Calculated properties

K4ZnAsP (R3m) by HSE06@PBE -> calculated E_gap 1.5 eV
WMoTa10 (C2/m), ε_biax = +1.5% in the (001) plane, all other strains zero by EAM (force field) -> strain-induced change in total energy 11.20 meV atom⁻¹, mean in-plane stress σ∥ (positive = tensile) 6.597 GPa
In2K3I5 (C2/m) by r2SCAN+rVV10 -> density-of-states mass of conduction electrons 1.0 mₑ, effective DOS Nc (T = 300 K) 2.6e+19 cm⁻³, energy distance from the lowest conduction band to the next 0.58 eV, hole effective mass mp* 1.2 mₑ, DOS effective mass m*_DOS (holes) 1.2 mₑ, effective density of states at the valence band edge at 300 K 3.3e+19 cm⁻³
CuAl(SO4)2 (C2/m) by hybrid DFT (HSE06) -> calculated E_gap 4.8 eV